tetragonal NaZnAsO4 in I-4, No. 82 by r²SCAN → electron band mass 0.45 m_0
Rb4P2S6 in P21/c by r2SCAN+rVV10 → electron band mass 1.70 m_0
tetragonal NaCdScF6 in P42nm, No. 102 by r²SCAN → electron band mass 0.69 m_0
triclinic C8H10N2O6 in P1, No. 1 by MS-B86bl → electron band mass 6.18 m_0